crystal & space group & method & remark & result \\
\hline
SnRuPb$_{2}$O$_{6}$ & P4/mmm & PW91 & another spin order may be lower & total spin moment 1.30 μB/formula unit \\
Bi$_{2}$Ti$_{8}$Te & C2/m & r2SCAN meta-GGA & - & magnetic moment 1.82 μB/formula unit \\